First-principles data

Within PET-OMAD, anharmonic (SCPH), at 300 K (on a structure that the potential relaxed and DFT didn't), Ta3N4 [Pm-3m] (temperature: 300) is found to have a volume at 300 K by SCPH in a learned potential of 11.11 Å³ per atom and a vibrational entropy at 300 K by SCPH in a learned potential of 142.1 J/(mol K).

zinc-blende AlP [F-43m] was studied in PBE, where its mean linear thermal expansion coefficient at 300 K equals 3.610 10⁻⁶/K, its mean Grüneisen parameter at 300 K equals 0.542, its heat capacity at constant pressure at 300 K equals 41.52 J/(mol K) and its entropy at 298.15 K equals 42.24 J/(mol K). In the lab, it shows a linear thermal expansion coefficient of 4.5 10⁻⁶/K (300 K), a heat capacity of 42.04 J/(mol K) (298.15 K) and a standard entropy of 47 J/(mol K) (zinc blende, 298 K).

tetragonal GeO2 was studied in PET-OMAD-S (machine-learned potential), where its entropy at 298.15 K equals 43.32 J/(mol K). Measurements on it find a standard entropy of 39.71 J/(mol K) (crII, 298.15 K).

Within PBEsol, quasi-harmonic to first order, at constant pressure, LuYH3 [Fd-3m] is found to have a heat capacity at constant pressure at 300 K by PBEsol of 64.0 J/(mol K).

ZrPtSi [F-43m] was studied in LDA, where its lowest optical phonon at the zone centre (negative if imaginary) equals 217.7 cm⁻¹, its mean linear thermal expansion coefficient at 300 K equals 6.127 10⁻⁶/K, its mean Grüneisen parameter at 300 K equals 1.573, its heat capacity at constant pressure at 300 K equals 68.97 J/(mol K) and its entropy at 298.15 K equals 87.39 J/(mol K).

Cd1 Cs1 La1 Te3 [Cmcm] (element: Cs) was studied in PBEsol, harmonic, where its ratio of the lowest phonon gap's upper edge to its lower (1 if there is no gap) by PBEsol equals 1, its zero-point energy by PBEsol equals 15.8 meV per atom, its vibrational entropy at 298 K by PBEsol equals 304.8 J/(mol K), its mean frequency of Cs's vibrations by PBEsol equals 47 cm⁻¹ and its mean force constant of Cs by PBEsol equals 19 N/m.

Within PET-OMAD-S (machine-learned potential), C4 Hf1 Nb3 [Pm-3m] is found to have a mean linear thermal expansion coefficient at 300 K of 6.567 10⁻⁶/K, a mean Grüneisen parameter at 300 K of 1.890, a heat capacity at constant pressure at 300 K of 151.44 J/(mol K) and an entropy at 298.15 K of 152.88 J/(mol K).

BeZnS2 [R3m] was studied in PET-OMAD-S (machine-learned potential), where its lowest optical phonon at the zone centre (negative if imaginary) equals 108.8 cm⁻¹, its mean linear thermal expansion coefficient at 300 K equals 6.423 10⁻⁶/K, its thermal expansion coefficient across the c axis at 300 K equals 6.998 10⁻⁶/K, its thermal expansion coefficient along the c axis at 300 K equals 5.274 10⁻⁶/K, its mean Grüneisen parameter at 300 K equals 0.782 and its heat capacity at constant pressure at 300 K equals 82.80 J/(mol K).